Calculated properties

BaFe₂O(BO₃)₂ [R32, rhombohedral]; r²SCAN+U; m_h* (ab plane) 7.1 mₑ; c-axis hole mass m_h,c 27 mₑ
Y-Mg compound YMg₁₅ [P6̄m2, hexagonal]; r2SCAN; volume per atom 23 Å³ per atom
Hf-Cu-Ga compound Hf₂CuGa [Fm3̄m, cubic]; PET-MAD-S 1.6 (machine-learned potential); E_form -0.2 eV atom⁻¹
HgZn₄SSe₄ [R3m, rhombohedral]; r2SCAN; E_form -0.7 eV atom⁻¹